DFT results

* intermetallic TaFeAl2 in Cm: DFT (r2SCAN) unit cell volume (Z = 6) 348.0 Å³
* TiHf2NbC2 in Pm: DFT (r2SCAN) volume of the conventional unit cell (Z = 1) 90.12 Å³